{"compound": "LiSrAl2N3", "space_group": "P63/mmc", "method": "r2SCAN", "r2SCAN high-frequency relative permittivity": 5.38}
{"compound": "Aurivillius-phase calcium bismuth niobate", "method": "r2SCAN", "r2SCAN high-frequency relative permittivity": 5.54}